Computed values

Task: estimate the r²SCAN result for α-FeP4 (P21/c) (at 600 K).
Answer: phonon frequency below which 50% of the heat is carried for a grain size of 100 nm 150 cm^-1 and phonon frequency below which 90% of the heat is carried for a grain size of 100 nm 260 cm^-1